Simulation summary

Formula; Symmetry; Functional; RPA stabilization energy of the lowest antiferro- or ferrimagnetic order over FM [meV per magnetic atom]
spinel cobalt(II) chromite; Fd3̄m, no. 227; derived from the RPA on the spins' coupling (on r2SCAN+U's orbitals); 45